Q: What does Boltzmann equation in PET-MAD, on a structure that the potential relaxed and DFT didn't, with Cd's mass set to 200.6 give for stannite CdCu₂SiTe₄ (temperature: 300, mass of: Cd, mass: 200.6)?
A: The relative coherence contribution to the lattice thermal conductivity at room temperature (BTE, machine-learned potential, mass of one element modified) is 2.02 %, the relative contribution of four-phonon processes to the scattering of heat-carrying modes at room temperature, from the Boltzmann transport equation with a machine-learned potential and one element's atomic mass modified is 14.3 %, the κ-weighted median phonon MFP at room temperature with mass substitution on one element (Boltzmann transport, ML force field) is 129.3 nm, the phonon BTE thermal conductivity in the a direction at room temperature from an ML potential with a modified mass for one atomic species is 4.11 W/m·K, the κph,b (300 K, BTE with an ML potential, modified mass for one atomic species) is 4.11 W/m·K and the c-axis κL at room temperature (MLIP, phonon BTE, one element's mass modified) is 3.76 W/m·K.